First-principles data

formula  symmetry  theory  result
Ca2RuAl3  P63/mmc  r2SCAN  L* value 79; CIELAB red-green coordinate a* -5; b* 2; C*<sub>ab</sub> 5
HfRuSi  P-62m  r2SCAN  L* value 76; CIELAB red-green coordinate a* -1; b* 0.00; C*<sub>ab</sub> 1
Sc<sub>7</sub>Rh<sub>2</sub>S<sub>2</sub>  Imm2  r2SCAN  L* value 71; CIELAB red-green coordinate a* 5; b* 9; C*<sub>ab</sub> 10
Ca2Ni  C2/m  r2SCAN+rVV10  L* value 80; CIELAB red-green coordinate a* -1; b* 0.00; C*<sub>ab</sub> 1
Au<sub>5</sub>ZnIn  Cmcm  r2SCAN  L* value 88; CIELAB red-green coordinate a* 0.00; b* 4; C*<sub>ab</sub> 4
ZrMn<sub>2</sub>BC  Cmcm  r2SCAN  L* value 79; CIELAB red-green coordinate a* 0.00; b* 3; C*<sub>ab</sub> 3
WAl  P4/nmm  r2SCAN  L* value 71; CIELAB red-green coordinate a* 1; b* -6; C*<sub>ab</sub> 6
ordered ScIr<sub>2</sub>Ga<sub>0.5</sub>Al<sub>0.5</sub>  P4/mmm  r2SCAN  L* value 81; b* 22; C*<sub>ab</sub> 24
Ta5Ga2Sn  Fmmm  r2SCAN  L* value 76; CIELAB red-green coordinate a* 1; b* 2; C*<sub>ab</sub> 2
Ca<sub>2</sub>CoZnC  P4/mmm  r2SCAN  L* value 77; CIELAB red-green coordinate a* -3; b* 0.00; C*<sub>ab</sub> 3
Er<sub>2</sub>Pt  Pnma  r2SCAN  L* value 77; CIELAB red-green coordinate a* -4; b* 6; C*<sub>ab</sub> 7
Mg<sub>2</sub>Zn<sub>3</sub>Ga<sub>3</sub>  Pmmm  r2SCAN  L* value 94; CIELAB red-green coordinate a* 0.00; b* 0.00; C*<sub>ab</sub> 0.00
Y<sub>4</sub>CN  Imma  r2SCAN  L* value 69; CIELAB red-green coordinate a* -5; b* 22; C*<sub>ab</sub> 22
NdMg<sub>2</sub>Cu<sub>9</sub>  P6<sub>3</sub>/mmc  r2SCAN  L* value 85; CIELAB red-green coordinate a* 7; b* 6; C*<sub>ab</sub> 9
SrLaIn<sub>4</sub>  F-43m  r2SCAN  L* value 79; CIELAB red-green coordinate a* 1; b* -4; C*<sub>ab</sub> 4
Nb6Ir7Al16  Fm-3m  r2SCAN  L* value 79; CIELAB red-green coordinate a* -4; b* 3; C*<sub>ab</sub> 5
MnNi<sub>9</sub>Si<sub>2</sub>  P4/mmm  r2SCAN  L* value 84; CIELAB red-green coordinate a* 0.00; b* 3; C*<sub>ab</sub> 3
BaAgAu<sub>4</sub>  F-43m  r2SCAN  L* value 77; CIELAB red-green coordinate a* 11; b* 3; C*<sub>ab</sub> 11
Ba<sub>3</sub>Rh<sub>2</sub>O<sub>7</sub>  I4/mmm  r2SCAN  L* value 57; CIELAB red-green coordinate a* -5; b* 13; C*<sub>ab</sub> 14
TlCuPaS<sub>4</sub>  P2<sub>1</sub>/m  r2SCAN  L* value 69; CIELAB red-green coordinate a* -3; b* 13; C*<sub>ab</sub> 13
Sc<sub>2</sub>MgZr<sub>4</sub>  Cmmm  r2SCAN  L* value 79; CIELAB red-green coordinate a* 1; b* 0.00; C*<sub>ab</sub> 1
Ti<sub>2</sub>Mn<sub>2</sub>CoIrGe<sub>2</sub>  P-4m2  r2SCAN  L* value 80; CIELAB red-green coordinate a* -1; b* -2; C*<sub>ab</sub> 2
RuPt8  I4/mmm  r2SCAN  L* value 89; CIELAB red-green coordinate a* 0.00; b* 3; C*<sub>ab</sub> 3
Sc<sub>2</sub>Al<sub>2</sub>Ge<sub>2</sub>C  I4/mmm  r2SCAN  L* value 77; CIELAB red-green coordinate a* 0.00; b* 4; C*<sub>ab</sub> 4
B2 LuZn  Pm-3m  r2SCAN  L* value 77; CIELAB red-green coordinate a* -1; b* 2; C*<sub>ab</sub> 2
LaRh<sub>2</sub>GeP  P4/nmm  r2SCAN  L* value 71; CIELAB red-green coordinate a* 5; b* 0.00; C*<sub>ab</sub> 5
NiGeTe  P2<sub>1</sub>/c  r2SCAN  L* value 82; CIELAB red-green coordinate a* -2; b* 1; C*<sub>ab</sub> 2
TbCu₄In  F4̄3m  r2SCAN  L* value 87; CIELAB red-green coordinate a* -1; b* 5; C*<sub>ab</sub> 5
La<sub>3</sub>Ni<sub>2</sub>In<sub>3</sub>  P-62m  r2SCAN  L* value 79; CIELAB red-green coordinate a* 2; b* 3; C*<sub>ab</sub> 4
Y3Ru2Tl  P4/mmm  r2SCAN  L* value 74; CIELAB red-green coordinate a* 4; b* 0.00; C*<sub>ab</sub> 4
LaCu<sub>4</sub>Ga  Cmmm  r2SCAN  L* value 79; CIELAB red-green coordinate a* 10; b* 9; C*<sub>ab</sub> 13
Pd<sub>3</sub>Pt<sub>2</sub>Sb  Cmmm  r2SCAN  L* value 82; CIELAB red-green coordinate a* 0.00; b* 4; C*<sub>ab</sub> 4